Calculated properties

With r²SCAN+rVV10, we obtain for BOs₃Pa (111) in Pm-3m a surface formation energy of 2.9 J m⁻².